Computed values

DFT (r2SCAN) run on Na₂PtH₈ in C2/m finished: zz component of the Na electric-field-gradient tensor in its principal axis system = -0.103 ×10²¹ V/m², EFG asymmetry parameter η at the Na site = 0.97, magnitude of CQ(Na) = 0.260 MHz, max. NQR freq. (Na) = 0.149 MHz
DFT (r2SCAN) run on FrK2Ga9 in I-4m2 finished: zz component of the Fr electric-field-gradient tensor in its principal axis system = -15.7 ×10²¹ V/m², EFG asymmetry parameter η at the Fr site = 0.00, zz component of the K electric-field-gradient tensor in its principal axis system = -1.62 ×10²¹ V/m², EFG asymmetry parameter η at the K site = 0.41, magnitude of CQ(K) = 2.37 MHz, max. NQR freq. (K) = 1.22 MHz
DFT (r2SCAN) run on Ni₅Pt₆Sn in Immm finished: zz component of the Sn electric-field-gradient tensor in its principal axis system = 3.93 ×10²¹ V/m², EFG asymmetry parameter η at the Sn site = 0.80
DFT (r2SCAN) run on Sc₂NiS in Cmcm finished: zz component of the Ni electric-field-gradient tensor in its principal axis system = 4.25 ×10²¹ V/m², EFG asymmetry parameter η at the Ni site = 0.68, magnitude of CQ(Ni) = 16.7 MHz, max. NQR freq. (Ni) = 8.96 MHz, zz component of the S electric-field-gradient tensor in its principal axis system = 0.81 ×10²¹ V/m², EFG asymmetry parameter η at the S site = 0.73
r2SCAN+U run on Bi₂NiRhO₈ in P2/m finished: zz component of the Bi electric-field-gradient tensor in its principal axis system = 22.2 ×10²¹ V/m², EFG asymmetry parameter η at the Bi site = 0.94, magnitude of CQ(Bi) = 227 MHz, max. NQR freq. (Bi) = 34.9 MHz, zz component of the Ni electric-field-gradient tensor in its principal axis system = -5.50 ×10²¹ V/m², EFG asymmetry parameter η at the Ni site = 0.02
DFT (r2SCAN) run on Rb₂KNpO₅ in Immm finished: zz component of the Rb electric-field-gradient tensor in its principal axis system = -8.11 ×10²¹ V/m², EFG asymmetry parameter η at the Rb site = 0.07, magnitude of CQ(Rb) = 26.2 MHz, max. NQR freq. (Rb) = 13.1 MHz, zz component of the K electric-field-gradient tensor in its principal axis system = 2.75 ×10²¹ V/m², EFG asymmetry parameter η at the K site = 0.02
r2SCAN+U run on GaTiV₂O₆ in R3 finished: zz component of the Ga electric-field-gradient tensor in its principal axis system = 4.19 ×10²¹ V/m², EFG asymmetry parameter η at the Ga site = 0.00, magnitude of CQ(Ga) = 17.3 MHz, max. NQR freq. (Ga) = 8.65 MHz, zz component of the Ti electric-field-gradient tensor in its principal axis system = 0.63 ×10²¹ V/m², EFG asymmetry parameter η at the Ti site = 0.00
DFT (r2SCAN) run on Ca₂BiIrO₈ in Cmmm finished: zz component of the Ca electric-field-gradient tensor in its principal axis system = -1.22 ×10²¹ V/m², EFG asymmetry parameter η at the Ca site = 0.77, magnitude of CQ(Ca) = 1.21 MHz, max. NQR freq. (Ca) = 0.243 MHz, zz component of the Bi electric-field-gradient tensor in its principal axis system = 57.1 ×10²¹ V/m², EFG asymmetry parameter η at the Bi site = 0.94
DFT (r2SCAN) run on Eu6CrSi2S14 in P3 finished: zz component of the Cr electric-field-gradient tensor in its principal axis system = 0.49 ×10²¹ V/m², EFG asymmetry parameter η at the Cr site = 0.00, magnitude of CQ(Cr) = 1.77 MHz, max. NQR freq. (Cr) = 0.885 MHz
DFT (r2SCAN) run on Y₂MnAuC in P4/mmm finished: zz component of the Y electric-field-gradient tensor in its principal axis system = -17.2 ×10²¹ V/m², EFG asymmetry parameter η at the Y site = 0.14, zz component of the Mn electric-field-gradient tensor in its principal axis system = -18.7 ×10²¹ V/m², EFG asymmetry parameter η at the Mn site = 0.00, magnitude of CQ(Mn) = 149 MHz, max. NQR freq. (Mn) = 44.7 MHz
DFT (r2SCAN) run on Rh6GeB3 in P21/m finished: zz component of the Ge electric-field-gradient tensor in its principal axis system = 5.16 ×10²¹ V/m², EFG asymmetry parameter η at the Ge site = 0.78, magnitude of CQ(Ge) = 24.4 MHz, max. NQR freq. (Ge) = 3.86 MHz
DFT (r2SCAN) run on LiYbAlF₆ in P3̄1c finished: zz component of the Li electric-field-gradient tensor in its principal axis system = 0.00 ×10²¹ V/m², zz component of the Al electric-field-gradient tensor in its principal axis system = 0.081 ×10²¹ V/m², EFG asymmetry parameter η at the Al site = 0.00, magnitude of CQ(Al) = 0.289 MHz, max. NQR freq. (Al) = 0.087 MHz, zz component of the F electric-field-gradient tensor in its principal axis system = 6.02 ×10²¹ V/m²
DFT (r2SCAN) run on SrRh₂Al₃ in Cmcm finished: zz component of the Sr electric-field-gradient tensor in its principal axis system = -5.28 ×10²¹ V/m², EFG asymmetry parameter η at the Sr site = 0.82, magnitude of CQ(Sr) = 38.9 MHz, max. NQR freq. (Sr) = 6.12 MHz, zz component of the Rh electric-field-gradient tensor in its principal axis system = -11.4 ×10²¹ V/m², EFG asymmetry parameter η at the Rh site = 0.12
DFT (r2SCAN) run on AgAsOF₄ in P2₁/c finished: zz component of the O electric-field-gradient tensor in its principal axis system = -14.0 ×10²¹ V/m², EFG asymmetry parameter η at the O site = 0.65, magnitude of CQ(O) = 8.69 MHz, max. NQR freq. (O) = 2.44 MHz
DFT (r2SCAN) run on Pd₄AgAu in P2/c finished: zz component of the Ag electric-field-gradient tensor in its principal axis system = 1.33 ×10²¹ V/m²
r2SCAN+U run on V₃(PO₄)₂ in P2₁/c finished: zz component of the P electric-field-gradient tensor in its principal axis system = 2.86 ×10²¹ V/m², EFG asymmetry parameter η at the P site = 0.16